DFT results

PBEsol predicts that Mo5TaTi2 [I4/mmm] has a cell volume of 248.4 Å³ and a number of formula units Z of 2.
optB88-vdW gives MoZrN [P4/nmm] a cell volume (Z = 2) of 82.28 Å³ and a volume per atom of 13.71 Å³.
r2SCAN predicts that GeZr2O6 [Cm] has a cell volume (18 atoms) of 224.9 Å³.
r²SCAN+D3(BJ) predicts that RuS (ruthenium monosulfide) [P4/nmm] has a cell volume of 71.30 Å³ and a number of formula units Z of 2.
HISS predicts that Co2NbSi2 [I4/mmm] has a cell volume of 121.8 Å³, a number of formula units Z of 2 and a volume per atom of 12.18 Å³.
PBEsol gives Ga2InAs2Sb [I-4m2] a cell volume of 317.7 Å³ and a number of formula units Z of 2.
r2SCAN gives BaAu2Ga2 [I4/mmm] a cell volume (Z = 2) of 232.0 Å³.
r²SCAN+rVV10 predicts that CO2 [Pbcn] has a cell volume (Z = 4) of 165.0 Å³ and a volume per atom of 13.75 Å³.
HSE06 predicts that NbTa6 [R-3] has a cell volume (hexagonal axes) of 379.5 Å³ and a number of formula units Z of 3.
rigid-ion Morse (force field) gives MgZnO2 [P4/nmm] a cell volume (8 atoms) of 74.32 Å³.
Stillinger-Weber (force field) gives Hg7CdTe8 [R3m] a cell volume (hexagonal axes) of 1619 Å³, a number of atoms in the cell of 48 and a volume per atom of 33.74 Å³.
r2SCAN predicts that GaRhLa [Pnma] has a cell volume of 250.0 Å³ and a number of atoms in the cell of 12.
r²SCAN+rVV10 predicts that Al2CuSiTe6 [P2/m] has a cell volume (Z = 8) of 2416 Å³.
PBE gives Ta2S5 [Cmmm] a cell volume (Z = 2) of 346.3 Å³.
r²SCAN+rVV10 predicts that GeTeSe [I212121] has a cell volume (12 atoms) of 369.0 Å³.
SevenNet-0 (machine-learned potential) predicts that OsRbF6 [R-3] has a cell volume (hexagonal axes) of 412.2 Å³, a number of formula units Z of 3 and a volume per atom of 17.17 Å³.